Task: estimate the r²SCAN result for NiPd₃Se (P2₁, no. 4) (remark: the magnetic order is undecided).
Answer: total spin moment 0.1 μB per formula unit